Within r2SCAN+SOC, Ba3 Bi2 O9 Te1 (P-3c1) is found to have a undoped conductivity over relaxation time (900 K) of 0.00015 ×10¹⁸ per Ω m s.
Within r2SCAN+SOC, Mg1 Se7 Y4 (Cm) (remark: The undoped crystal's own electrons and holes change the coefficient by 10 μV/K or more up to 10¹⁸ per cm³ at 900 K, and the second set's often at heavier doping and lower temperature too. Those values hang on the gap, and on giving electrons and holes the same relaxation time. r2SCAN usually makes a gap too narrow. HSE06 gives these bands a gap of 1.31 eV) is found to have a undoped conductivity over relaxation time (best conducting, 600 K) of 0.00048 ×10¹⁸ per Ω m s, a undoped conductivity over relaxation time (best conducting, 900 K) of 0.020 ×10¹⁸ per Ω m s, a undoped conductivity over relaxation time (second, 600 K) of 0.00041 ×10¹⁸ per Ω m s, a undoped conductivity over relaxation time (second, 900 K) of 0.014 ×10¹⁸ per Ω m s, a undoped conductivity over relaxation time (third, 600 K) of 0.00030 ×10¹⁸ per Ω m s and a undoped conductivity over relaxation time (third, 900 K) of 0.012 ×10¹⁸ per Ω m s.
Within HSE06+SOC, Cd3 Mg1 O4 (Cmmm) is found to have a undoped conductivity over relaxation time (a, 900 K) of 0.0031 ×10¹⁸ per Ω m s, a undoped conductivity over relaxation time (b, 900 K) of 0.0033 ×10¹⁸ per Ω m s and a undoped conductivity over relaxation time (c, 900 K) of 0.0031 ×10¹⁸ per Ω m s.
Within HSE06+SOC, La1 Mg1 Sn2 (I-42m) is found to have a undoped conductivity over relaxation time (a, 300 K) of 78 ×10¹⁸ per Ω m s, a undoped conductivity over relaxation time (a, 600 K) of 80 ×10¹⁸ per Ω m s, a undoped conductivity over relaxation time (a, 900 K) of 83 ×10¹⁸ per Ω m s, a undoped conductivity over relaxation time (c, 300 K) of 47 ×10¹⁸ per Ω m s, a undoped conductivity over relaxation time (c, 600 K) of 48 ×10¹⁸ per Ω m s and a undoped conductivity over relaxation time (c, 900 K) of 49 ×10¹⁸ per Ω m s.
Within HSE06+SOC, Bi4Te3S3 (R3m) is found to have a undoped conductivity over relaxation time (a, 900 K) of 3.1 ×10¹⁸ per Ω m s.
Ir4 Si5 (P2_1/m) was studied in HSE06+SOC, where its undoped conductivity over relaxation time (third, 300 K) equals 82 ×10¹⁸ per Ω m s, its undoped conductivity over relaxation time (third, 600 K) equals 82 ×10¹⁸ per Ω m s and its undoped conductivity over relaxation time (third, 900 K) equals 81 ×10¹⁸ per Ω m s.
Within r2SCAN+SOC, Ag1 Rh1 S2 (R-3m) (remark: The undoped crystal's own electrons and holes change the coefficient by 10 μV/K or more up to 10¹⁸ per cm³ at 600 K and up to 10¹⁹ at 900 K, and the second set's often at heavier doping and lower temperature too. Those values, of which some even have their sign reversed, hang on the gap, and on giving electrons and holes the same relaxation time. r2SCAN usually makes a gap too narrow. HSE06 gives these bands a gap of 1.64 eV) is found to have a undoped conductivity over relaxation time (600 K) of 0.0045 ×10¹⁸ per Ω m s and a undoped conductivity over relaxation time (900 K) of 0.15 ×10¹⁸ per Ω m s.
chalcopyrite ZnGeP2 was studied in r2SCAN+SOC, where its undoped conductivity over relaxation time (900 K) equals 0.0019 ×10¹⁸ per Ω m s.
Ag1 I2 Tl1 (I4/mcm) was studied in HSE06+SOC, where its undoped conductivity over relaxation time (900 K) equals 9.2e-05 ×10¹⁸ per Ω m s.
Within r2SCAN+SOC, Zn2OS (I-42d) is found to have a undoped conductivity over relaxation time (900 K) of 0.00017 ×10¹⁸ per Ω m s.
Bi2 Se3 (P2_1/m) was studied in HSE06+SOC, where its undoped conductivity over relaxation time (best conducting, 600 K) equals 0.029 ×10¹⁸ per Ω m s, its undoped conductivity over relaxation time (best conducting, 900 K) equals 0.41 ×10¹⁸ per Ω m s, its undoped conductivity over relaxation time (second, 600 K) equals 0.016 ×10¹⁸ per Ω m s, its undoped conductivity over relaxation time (second, 900 K) equals 0.18 ×10¹⁸ per Ω m s, its undoped conductivity over relaxation time (third, 600 K) equals 0.0089 ×10¹⁸ per Ω m s and its undoped conductivity over relaxation time (third, 900 K) equals 0.11 ×10¹⁸ per Ω m s.
Within r2SCAN+SOC, Al2 Au1 Cu1 O4 (P-6m2) (remark: The undoped crystal's own electrons and holes change the coefficient by 10 μV/K or more up to 10¹⁸ per cm³ at 900 K, and the second set's often at heavier doping and lower temperature too. Those values hang on the gap, and on giving electrons and holes the same relaxation time. r2SCAN usually makes a gap too narrow. HSE06 gives these bands a gap of 2.11 eV) is found to have a undoped conductivity over relaxation time (900 K) of 0.0043 ×10¹⁸ per Ω m s.
kesterite Ag2ZnGeSe4 was studied in HSE06+SOC, where its undoped conductivity over relaxation time (900 K) equals 0.0024 ×10¹⁸ per Ω m s.
Cu2HgSnSeS3 (Cm) was studied in r2SCAN+SOC (remark: The undoped crystal's own electrons and holes change the coefficient by 10 μV/K or more up to 10¹⁹ per cm³ at 300 K, up to 10²⁰ at 600 K and up to 10²⁰ at 900 K, and the second set's often at heavier doping and lower temperature too. Those values, of which some even have their sign reversed, hang on the gap, and on giving electrons and holes the same relaxation time. r2SCAN usually makes a gap too narrow. HSE06 gives these bands a gap of 0.62 eV), where its undoped conductivity over relaxation time (300 K) equals 0.55 ×10¹⁸ per Ω m s, its undoped conductivity over relaxation time (600 K) equals 1.8 ×10¹⁸ per Ω m s and its undoped conductivity over relaxation time (900 K) equals 3.7 ×10¹⁸ per Ω m s.
Within r2SCAN+SOC, Zr2TiPd4As4 (Pm) (remark: The undoped crystal's own electrons and holes change the coefficient by 10 μV/K or more up to 10²⁰ per cm³ at 300 K, up to 10²¹ at 600 K and up to 10²¹ at 900 K, and the second set's often at heavier doping and lower temperature too. Those values, of which some even have their sign reversed, hang on the overlap, and on giving electrons and holes the same relaxation time. r2SCAN can close a real gap. HSE06 gives these bands no gap) is found to have a undoped conductivity over relaxation time (best conducting, 300 K) of 33 ×10¹⁸ per Ω m s, a undoped conductivity over relaxation time (best conducting, 600 K) of 35 ×10¹⁸ per Ω m s, a undoped conductivity over relaxation time (best conducting, 900 K) of 37 ×10¹⁸ per Ω m s, a undoped conductivity over relaxation time (second, 300 K) of 22 ×10¹⁸ per Ω m s, a undoped conductivity over relaxation time (second, 600 K) of 25 ×10¹⁸ per Ω m s and a undoped conductivity over relaxation time (second, 900 K) of 30 ×10¹⁸ per Ω m s.
N3 V1 Zn2 (Cmc2_1) was studied in r2SCAN+SOC, where its undoped conductivity over relaxation time (a, 900 K) equals 0.0010 ×10¹⁸ per Ω m s, its undoped conductivity over relaxation time (b, 900 K) equals 0.00064 ×10¹⁸ per Ω m s and its undoped conductivity over relaxation time (c, 900 K) equals 0.00086 ×10¹⁸ per Ω m s.